First-principles data

Cs2Cu3F8 (space group C2/m)
functional: r2SCAN
volume of the conventional unit cell: 459.9 Å³
number of atoms in the cell: 26

Ni1 O3 Si1 (space group R3c)
functional: PET-OMat-S (machine-learned potential)
unit cell volume (hexagonal axes, 30 atoms): 260.2 Å³

As1 Na1 (space group P2_12_12_1)
functional: PBEsol+D3(BJ)
cell volume V: 355.6 Å³
number of formula units Z: 8

Cl2 Fr1 K1 (space group R-3m)
functional: PBEsol+SOC
unit cell volume (hexagonal axes, 12 atoms): 437.6 Å³
volume per atom: 36.47 Å³

Hg1 S1 Se2 Zn2 (space group Cmc2_1)
functional: MACE-MPA-0 (machine-learned potential)
volume of the unit cell (24 atoms): 591.6 Å³

Ba1 H2 O2 (space group P6_3mc)
functional: r2SCAN+rVV10
cell volume V: 127.8 Å³
number of formula units Z: 2
volume per atom: 12.78 Å³

LiMgSn (space group P63/mmc)
functional: PBEsol
unit cell volume (Z = 2): 129.2 Å³

GaSc3N4 (space group P-6m2)
functional: revPBE
unit cell volume: 106.6 Å³
number of formula units Z: 1

CsRbAu2S4 (space group P4/m)
functional: HSE06
unit cell volume: 229.9 Å³
number of formula units Z: 1

Be1 Se2 Zn1 (space group P-4m2)
functional: r2SCAN+rVV10
volume of the conventional unit cell: 78.64 Å³
number of formula units Z: 1

Bi2 Li8 O10 Pd1 (space group C2/m)
functional: r2SCAN
unit cell volume (42 atoms): 432.6 Å³
volume per atom: 10.30 Å³

C1 Mg2 Na2 S1 (space group P4mm)
functional: PBEsol
volume of the unit cell (Z = 1): 107.8 Å³

1T-NiTe2 (space group P-3m1)
functional: r2SCAN
unit-cell volume (Z = 1): 70.08 Å³
volume per atom: 23.36 Å³

Nb1 Ta1 W2 (space group Fm-3m)
functional: rMS-RPBEl
cell volume: 266.6 Å³
number of formula units Z: 4
volume per atom: 16.66 Å³

Cd4 Hg1 Te5 (space group R3m)
functional: r2SCAN+rVV10
cell volume (hexagonal axes): 1039 Å³
number of formula units Z: 3

Hf1 Mo1 Si4 Ti2 (space group Pmm2)
functional: PBE
volume of the unit cell (Z = 1): 124.5 Å³

H2 S6 Ta3 (space group Cmcm)
functional: optB86b-vdW
unit-cell volume (Z = 4): 716.8 Å³

BiF5 (space group Pnma)
functional: r2SCAN+rVV10
conventional cell volume: 382.3 Å³
number of formula units Z: 4

O4 Pb2 Ti1 (space group I4/mmm)
functional: WC
cell volume: 195.5 Å³
number of formula units Z: 2

Al4As3Sb (space group P-4m2)
functional: MS1
unit cell volume (8 atoms): 198.2 Å³

BaRuCoAs2 (space group I-4m2)
functional: MACE-MPA-0 (machine-learned potential)
unit cell volume (10 atoms): 212.5 Å³
volume per atom: 21.25 Å³

S1 Te1 (space group P6_3/mmc)
functional: r2SCAN
volume of the conventional unit cell: 92.56 Å³
number of atoms in the cell: 4

spinel ZnFe2O4 (space group Fd-3m)
functional: PET-OMATPES (a learned potential that was trained on r2SCAN), at its own relaxed structure and not DFT's
volume of the conventional unit cell: 600.3 Å³
number of formula units Z: 8

Ag1 Br5 Cl1 Cs2 Sn1 (space group I4mm)
functional: PET-OMAD-S (machine-learned potential)
volume of the unit cell (Z = 2): 649.4 Å³

Pt1 Si4 Ti1 Zr2 (space group Pm)
functional: r2SCAN
volume of the unit cell: 134.4 Å³
number of formula units Z: 1

Ga3 In1 N4 (space group P1)
functional: GFN1-xTB (tight binding)
unit-cell volume (8 atoms): 111.2 Å³

Fe1 O4 Rh1 (space group Cmmm)
functional: r2SCAN+U
unit-cell volume: 125.3 Å³
number of formula units Z: 2

Br2 Cl1 I1 K4 (space group I4/mmm)
functional: r2SCAN
cell volume V (16 atoms): 522.4 Å³

anatase TiO2 (space group I41/amd)
functional: MACE-MPA-0 (machine-learned potential)
unit cell volume: 141.7 Å³
number of atoms in the cell: 12

O7 Sc2 Ti2 (space group Fd-3m)
functional: HSE06
unit cell volume (88 atoms): 934.6 Å³
volume per atom: 10.62 Å³

zinc-blende ZnO
functional: PET-MAD-S 1.6 (machine-learned potential)
unit cell volume (Z = 4): 94.31 Å³
volume per atom: 11.79 Å³

Al3 Ga1 O6 (space group Pna2_1)
functional: HSE06
volume of the conventional unit cell: 367.6 Å³
number of formula units Z: 4